formula, space group, case, theory, result
Ba4Ni3CoS8, Amm2, -, r2SCAN, mean Bader basin volume (Ba) 25.8 Å³; mean Bader basin volume (Ni) 11.4 Å³; mean Bader basin volume (Co) 11.3 Å³; mean Bader basin volume (S) 26.6 Å³
YbRh2Si2, I4/mmm, -, r2SCAN, net magnetic moment 0.0 μB/atom
BaGeRuO5, "C2/c, No. 15", -, r2SCAN shifted to the HSE06 gap, refractive index at long wavelengths 2.40; electronic permittivity 5.78; refractive index at 589 nm 2.80; birefringence at long wavelengths 0.880; birefringence at 589 nm 1.540; onset of direct absorption at 1 per μm 2.30 eV
CsGdBeTe3, "Cmcm, No. 63", -, r2SCAN+rVV10, mean spins with what they induce (Gd) 7 μB
Bi3Al5O12, Ia-3d, N on O's site, HSE06, transition level above valence band (+1/0) 0.40 eV; transition level below conduction band (+1/0) 3.96 eV; transition level above valence band (0/-1) 0.93 eV; transition level below conduction band (0/-1) 3.43 eV
low-temperature 2H-barium manganite, -, at 600 K, r2SCAN+U, median free path (heat carriers) 11 nm; median speed (heat carriers) 6.7 km/s; median lifetime (heat carriers) 1.6 ps
Fe2PtCl8, "C2/m, No. 12", -, r2SCAN+U+rVV10 shifted to the HSE06 gap, refractive index at long wavelengths 1.94; electronic permittivity 3.77; refractive index at 589 nm 2.04; birefringence at long wavelengths 0.237; birefringence at 589 nm 0.316; Abbe number 10
Ba2SrO3, Immm, "(103) surface, ending in O over Ba2SrO, from the bulk band edges", r2SCAN, surface ionization energy 3.3 eV
Sc3BP4, "R3m, No. 160", -, PBEsol, volume 21 Å³/atom
I41/a CaMoO4(001) on Pnna GeAsSe(001), -, -, r2SCAN+rVV10 with HSE06 band edges, valence offset (film less substrate) -2.25 eV; conduction offset (film less substrate) 0.29 eV
CaYSe2, R-3m, -, r2SCAN+rVV10, bulk modulus 69 GPa
SrNiN, "Pnma, No. 62", -, r2SCAN, formation energy -0.7 eV/atom